DFT results

| formula | symmetry | method | result |
|---|---|---|---|
| NiBSe | P213, cubic | GGA-PBE | cell volume (Z = 4) 153.4 Å³; volume per atom 12.78 Å³ |
| PtGa2S4 | C2/m, monoclinic | BEEF-vdW | cell volume 310.4 Å³; number of formula units Z 2 |